Calculated properties

Calculations on tetragonal WMo2 (I4/mmm, No. 139) with r2SCAN meta-GGA yield an Im ε_inter at ħω = 0.5 eV of 23, an Im ε_inter at ħω = 0.75 eV of 22, an Im ε_inter at ħω = 1 eV of 21, an Im ε_inter at ħω = 1.25 eV of 18, an Im ε_inter at ħω = 1.5 eV of 20 and an Im ε_inter at ħω = 2 eV of 28.

Calculations on rhombohedral BaLaNO (R3m, No. 160) with r2SCAN meta-GGA yield an average volume per atom of 19.9 Å3/atom.

Calculations on a randomly mixed alloy of Fe0.75Cu2.25Sn (P63/mmc, No. 194) with r2SCAN meta-GGA yield an average first-neighbour Fe–Fe interatomic distance of 2.59 Å, a ⟨d_NN(Fe–Cu)⟩ of 2.72 Å, a ⟨d_NN(Fe–Sn)⟩ of 2.76 Å, an average first-neighbour Cu–Cu interatomic distance of 2.68 Å and a ⟨d_NN(Cu–Sn)⟩ of 2.75 Å.

Calculations on KLiB2Br8 (R-3) with r2SCAN+rVV10 yield an electron band mass of 1.30 m_e.

With r2SCAN+U, we obtain for tetragonal ordered Ba0.2Sr0.8FeO3 (P4/mmm, No. 123) an elastic constant C11 of 277 GPa, an elastic constant C12 of 106 GPa, an elastic constant C13 of 103 GPa, an elastic constant C33 of 274 GPa, an elastic constant C44 of 111 GPa and an elastic constant C66 of 113 GPa.

Calculations on tetragonal Rb3Al2Si2 (I4/mmm, No. 139) with r2SCAN+rVV10 yield a ρ_calc of 2.28 g cm⁻³, a decomposition energy (negative if stable) of 36 meV atom⁻¹, a cohesive energy of 2.87 eV per atom and a total DOS at the Fermi energy of 0.28 per eV per atom.

With r2SCAN with HSE06 band edges, we obtain for the interface between α-FeSi2 and cadmium selenide (10-10) (remark: this method failed a lab check: a barrier's change between two contacts on one III–V crystal; this method failed a lab check: a barrier's change between two nitrides or other such compounds on Si or Ge) a Φ_Bn of 0.355 eV and a Φ_Bp of 1.06 eV.

With r2SCAN meta-GGA, we obtain for monoclinic CaFe2Ge2 (C2/m, No. 12) a V_zz at the Ca nucleus of -0.96 ×10²¹ V/m², an electric field gradient asymmetry η at the calcium nucleus of 0.19, a Ca quadrupolar coupling constant C_Q (absolute value) of 0.946 MHz, a position of the highest-frequency peak in the calcium NQR spectrum of 0.202 MHz, a V_zz at the Fe nucleus of -1.01 ×10²¹ V/m² and an electric field gradient asymmetry η at the iron nucleus of 0.32.

Calculations on tetragonal Ti5In4 (I4/mmm, No. 139) (+6.75% [100]/[001] shear strain) with vdW-DF-C09 yield an electronic DOS in a window of about ±0.2 eV centered on the Fermi energy of 0.801 states/eV per atom.

With r2SCAN+rVV10 with HSE06 band edges, we obtain for the F_Te defect in rhombohedral indium monotelluride (R3m, No. 160) (Wyck. 3a, frac. coords. 0 0 0.49) a charge-state transition level (+/-) referenced to the VBM of 0.26 eV and a charge-state transition level (+/-) under the CBM of 0.75 eV.

With HSE06 hybrid DFT, we obtain for electron transport in zircon-type samarium(III) arsenate a Seebeck coefficient S at T = 900 K and doping concentration 1e+18 cm⁻³ of -537 μV K⁻¹, a Seebeck coefficient S at T = 900 K and doping concentration 1e+19 cm⁻³ of -341 μV K⁻¹ and a Seebeck coefficient S at T = 900 K and doping concentration 1e+20 cm⁻³ of -160 μV K⁻¹.

Calculations on mobile holes (h⁺) in monoclinic CuScSeS (C2/m, No. 12) with HSE06 + SOC yield a Seebeck coefficient S at T = 600 K and doping concentration 1e+18 cm⁻³ of 522 μV K⁻¹, a Seebeck coefficient S at T = 600 K and doping concentration 1e+19 cm⁻³ of 329 μV K⁻¹, a Seebeck coefficient S at T = 600 K and doping concentration 1e+20 cm⁻³ of 174 μV K⁻¹ and a Seebeck coefficient S at T = 600 K and doping concentration 1e+21 cm⁻³ of 96 μV K⁻¹.

With r2SCAN meta-GGA, we obtain for the (101) surface of ZnMnCrS4 (Imma) (ending in half a plane of Mn over Zn) an outward relaxation of surface Mn atoms relative to the slab center of -0.29 Å.

With r2SCAN+rVV10, we obtain for tetragonal Ta2Se (P4/nmm, No. 129) an average vibrational frequency of the tantalum atoms of 136 cm-1 and an average vibrational frequency of the selenium atoms of 164 cm-1.

Calculations on hexagonal NaAg3Ge2O6 (P6322, No. 182) with r2SCAN meta-GGA (remark: no self-trapped carrier was found) yield an electron self-trapping energy of 0.00 eV.

Calculations on monoclinic NiGa2TeO6 (C2/c, No. 15) (at T = 300 K) with r2SCAN+U yield a phonon frequency at 50% of cumulative κ_lat (grain size 100 nm) of 74 cm-1 and a phonon frequency at 90% of cumulative κ_lat (grain size 100 nm) of 200 cm-1.

With PET-MAD-S 1.6 (machine-learned potential), we obtain for SrGeF6 (Fm-3m) an E_f of -3.32 eV per atom.

Calculations on monoclinic Pt3Ni2 (C2/m, No. 12) (lattice parameters set to Rh3Ni2 values) with HSE06 hybrid DFT (remark: doubtful: the cell isn't fully relaxed) yield a magnetic moment of 0.66 μ_B/atom.

Calculations on La2Pd4As3Sb (P-4m2) with DFT (PBEsol) yield an electronic DOS in a window of about ±0.2 eV centered on the Fermi energy of 0.443 states/eV per atom.

Calculations on baddeleyite-type TiO2 (P21/c) (+1.5% biaxial strain in the (001) plane) with r2SCAN meta-GGA yield an energy difference ΔE with respect to the unstrained lattice of 5.302 meV atom⁻¹ and an average in-plane normal stress (+ tensile, − compressive) of 5.597 GPa.

With HSE06 hybrid DFT, we obtain for N on S's site next to a vacancy of S in 2H-WS2 (P63/mmc) a net magnetic moment of the defect with charge +1 of 0 μ_B, a net magnetic moment of the defect with charge 0 of 1 μ_B and a net magnetic moment of the defect with charge -1 of 0 μ_B.

With r2SCAN+rVV10 shifted to the HSE06 gap, we obtain for monoclinic Cs3LaBi2Se6 (C2/m, No. 12) a calculated E_onset − E_g of 0.35 eV, a direct absorption onset at α = 10 μm⁻¹ of 3.03 eV, a 589 nm absorption coefficient due to k-conserving transitions of 0.00 per μm and a maximum theoretical PV efficiency for a 0.5-micrometer-thick absorber (direct absorption only) of 5.5 %.

Calculations on the Ag_i defect in Si2N2O glass (site-averaged) with HSE06 hybrid DFT (remark: this method missed its lab check in oxides; a learned potential made the glass; only 3 of 6 sites gave a value) yield a vertical defect level above E_v, charge state +1 to 0 of 3.73 eV and an E_CBM − ε_vert(+1→0) of 0.79 eV.

With r2SCAN meta-GGA, we obtain for triclinic Ba4ZrN4 (P-1, No. 2) an elastic constant C44 of 20.9 GPa, an elastic constant C55 of 22.9 GPa, an elastic constant C66 of 22.9 GPa, an elastic constant C14 of -6.9 GPa, an elastic constant C15 of 9.6 GPa and an elastic constant C16 of -9.0 GPa.